At the HSE06 with spin-orbit coupling level, alpha-As2Te3 (C2/m, no. 12) shows an E_inv (HSE06, negative for inverted bands) of 0.60 eV and an energy gap E_g from HSE06 with spin-orbit interaction of 0.44 eV.